Computed values

compound & space group & functional & remark & result \\
\hline
Ag$_{2}$Cd$_{3}$Ni$_{2}$Sn$_{3}$ & Pm, monoclinic & DFT-PBE & - & cell volume V 205.5 Å³; number of atoms in the cell 10 \\
Mg$_{5}$Se$_{4}$Te$_{2}$Zn & P3m1, trigonal & DFT-HSE06 & - & unit cell volume 335.8 Å³; number of atoms in the cell 12 \\
Ba$_{6}$S$_{3}$Se$_{5}$Zr & Fmm2, orthorhombic & DFT (LDA) & - & unit cell volume (Z = 4) 2008 Å³ \\
BaCa$_{4}$S$_{5}$ & C2/m, monoclinic & r2SCANh & - & volume of the unit cell 501.8 Å³; number of formula units Z 2 \\
Co$_{2}$HfNiSi$_{4}$ & Pm, monoclinic & DFT-r2SCAN & - & unit cell volume 102.7 Å³; number of formula units Z 1 \\
TiCrMnC & P4/mmm & DFT-PBEsol & - & cell volume V 172.0 Å³; number of atoms in the cell 16 \\
ClF$_{2}$Na & C2/m, monoclinic & DFT-r2SCAN & - & unit cell volume (8 atoms) 129.0 Å³ \\
B$_{3}$NTi$_{3}$ & Cmcm, orthorhombic & DFT-r2SCAN & - & cell volume (28 atoms) 263.5 Å³ \\
Na3OCl & R-3 & DFT-r2SCAN & - & unit-cell volume (hexagonal axes, Z = 6) 594.6 Å³ \\
BeTe$_{4}$Zn$_{3}$ & P$\bar{4}$3m, cubic & DFT-PBEsol & - & unit cell volume (Z = 1) 211.3 Å³ \\
epsilon-Ti2N & P42/mnm & DFT-r2SCAN & - & volume of the conventional unit cell (Z = 2) 73.62 Å³ \\
MnP-type palladium monogermanide & Pnma, orthorhombic & DFT-r2SCAN & - & volume of the unit cell 129.1 Å³; number of formula units Z 4 \\
AsGaInSb & P3m1, trigonal & PBE+D3 & - & volume of the unit cell 118.4 Å³; number of formula units Z 1 \\
Au$_{2}$Cu$_{6}$Rh & Amm2, orthorhombic & DFT-r2SCAN & - & conventional cell volume (Z = 2) 240.8 Å³; volume per atom 13.38 Å³ \\
AgAl$_{6}$Co$_{5}$ & Cmmm, orthorhombic & DFT-r2SCAN & doubtful & unit cell volume 292.7 Å³; number of atoms in the cell 24; volume per atom 12.20 Å³ \\
GeRu$_{6}$Si$_{3}$W$_{2}$ & I4mm, tetragonal & DFT-PBEsol & - & volume of the unit cell (24 atoms) 316.2 Å³; volume per atom 13.17 Å³ \\
CdHg$_{3}$Te$_{5}$Zn & R3m, rhombohedral & DFT-r2SCAN & - & unit cell volume (hexagonal axes, 30 atoms) 1021 Å³ \\
ordered In$_{0.25}$Ga$_{0.75}$N & Pm, monoclinic & DFT-HSE06 & - & cell volume 98.62 Å³; number of atoms in the cell 8 \\
Ag$_{2}$HgNi & C2/m, monoclinic & MACE-MPA-0 (machine-learned potential) & - & conventional cell volume (8 atoms) 136.9 Å³ \\
CuNb$_{2}$Se$_{12}$Tl$_{3}$ & P2$_{1}$/c, monoclinic & HSEsol & - & cell volume V 1896 Å³; number of formula units Z 4; volume per atom 26.33 Å³ \\
K2AgP & Cmcm & r2SCAN+rVV10 & - & unit-cell volume 438.7 Å³; number of atoms in the cell 16 \\
Mg$_{8}$NiZn$_{2}$ & C2/m, monoclinic & DFT-r2SCAN & - & unit cell volume 419.1 Å³; number of formula units Z 2; volume per atom 19.05 Å³ \\
HfTa2Sn & P21/m & DFT-r2SCAN & - & cell volume 161.2 Å³; number of formula units Z 2 \\
MoPd2 & Immm & PET-MAD-S 1.6 (machine-learned potential) & - & volume of the conventional unit cell (6 atoms) 88.91 Å³ \\